When Al3C5Zr3 [P63/mmc] is calculated with r2SCAN, the magnetic moment is 0.00 μB per formula unit.
We ran r2SCAN on InMg2Pt2 [P-3m1] and found that its magnetic moment is 0.00 μB per formula unit.
We ran PBE on CsCl-type CaPd and found that its magnetic moment is 0.00 μB per formula unit.
We ran r2SCAN on PdPtHg2 [Cmcm] and found that its magnetic moment is 0.00 μB per formula unit.
When Pt2Se8VZr [P2/m] is calculated with GAM (remark: another spin order may be lower), the magnetic moment is 1.14 μB per formula unit.
We ran r2SCAN on Ag2CrO2 [P-3m1] and found that its magnetic moment is 2.76 μB per formula unit.
When InSbSi2 [P-3m1] is calculated with r²SCAN+rVV10, the magnetic moment is 0.00 μB per formula unit.
We ran mTASK on Ce2PdIn8 [P4/mmm] (remark: other calculations of this phase find no net moment) and found that its magnetic moment is 2.11 μB per formula unit.
When RbKSbF5 [Cmcm] is calculated with HSE06, the magnetic moment is 0.00 μB per formula unit.
When Mn2Zr [Fd-3m] is calculated with MS2, the magnetic moment is 1.59 μB per formula unit.
We ran r²SCAN+D4 on H2Se3Ti [P21] and found that its magnetic moment is 0.00 μB per formula unit.
When NiPd [C2/m] is calculated with PBEsol, the magnetic moment is 1.04 μB per formula unit.
When Cu2O2Pb [C2/c] is calculated with r²SCAN+U, the magnetic moment is 0.00 μB per formula unit.
When Br2Cl7Fe2Rb3 [C2/m] is calculated with r²SCAN+U+rVV10, the magnetic moment is 0.00 μB per formula unit.
When Bi2Ge3Se6 [R-3m] is calculated with vdW-DF-cx, the magnetic moment is 0.00 μB per formula unit.
When La2ScSi2 [Immm] is calculated with r2SCAN, the magnetic moment is 0.00 μB per formula unit.
We ran PBE on MnS [Fm-3m] (remark: other calculations of this phase find no net moment) and found that its magnetic moment is 3.79 μB per formula unit.
When Sr4In3 [R-3] is calculated with r2SCAN, the magnetic moment is 0.00 μB per formula unit.
We ran r2SCAN on Al6CoGa2 [P-62m] and found that its magnetic moment is 0.00 μB per formula unit.
When MoO3 [P1] is calculated with r²SCAN+rVV10, the magnetic moment is 0.00 μB per formula unit.
We ran r2SCAN on AlB2Rh5Y2 [P4/mbm] and found that its magnetic moment is 0.00 μB per formula unit.
When CoRu2Sn [Fm-3m] is calculated with PBEsol, the magnetic moment is 2.74 μB per formula unit.
We ran TM on FeMgPdPt [Pmm2] (remark: another spin order may be lower) and found that its magnetic moment is 3.53 μB per formula unit.
We ran PBEsol on LiSi2B [P42/nmc] and found that its magnetic moment is 0.00 μB per formula unit.
When CrCu5 [Cmmm] is calculated with PBEsol (remark: doubtful: it relaxed to a cell whose proportions differ from the given one's by over 8%), the magnetic moment is 0.00 μB per formula unit.
We ran r2SCAN on Au2BaNbS4 [P1] (remark: the magnetic order is undecided) and found that its magnetic moment is 0.06 μB per formula unit.
When chalcopyrite CuAlS2 [I-42d] is calculated with r2SCAN, the magnetic moment is 0.00 μB per formula unit.
We ran r²SCAN+U on Co5Li4O10 [C2/m] and found that its magnetic moment is 0.00 μB per formula unit.
When Mn2Cr(PO4)3 [C2/c] is calculated with r²SCAN+U, the magnetic moment is 3.00 μB per formula unit.
When Li2CaYF8 [I-4] is calculated with r2SCAN, the magnetic moment is 1.00 μB per formula unit.
We ran r2SCAN on Li3Hg [Pm-3m] and found that its magnetic moment is 0.00 μB per formula unit.
We ran r²SCANh on Tl2LaClF4 [P4/mmm] and found that its magnetic moment is 0.00 μB per formula unit.